{"compound": "ordered Mg0.5Cd0.25Zn0.25Se0.5S0.5", "space_group": "C2, monoclinic", "method": "HSE06", "remark": "doubtful: it includes the strain energy of another functional's geometry", "mixing enthalpy with respect to I-42m Mg2CdZnSe4 and I-42m Mg2CdZnS4 [meV per atom]": 4.091}